Simulation summary

Ba2In2Bi2Sb (C2/m) was studied in r2SCAN+rVV10, where its reflectance (450 nm) equals 47 %, its reflectance (550 nm) equals 47 %, its reflectance (633 nm) equals 51 % and its reflectance (650 nm) equals 51 %.

Within HSE06, HoCrO4 (I41/a) (remark: 4f moments left out) is found to have a sizes of the largest moments within atomic spheres (Cr) of 0.80 μB.